DFT results

At the rVV10 level, Hf₂TiS₄Se₂ (space group Cm, #8) shows a harmonic average of the effective mass of holes over crystal directions of 0.388 m0, a shear modulus (VRH average) of 24.46 GPa, a modulus of elasticity (Hill average) of 60.62 GPa and a Poisson's ratio (Hill) of 0.239. According to HISS, Al₂Ga₂N₃P (space group Cm, #8) has a harmonic average of the effective mass of holes over crystal directions of 0.353 m0 and a formation energy referenced to the Cm phases of Ga₄N₃P and Al₄N₃P of -30.02 meV atom⁻¹.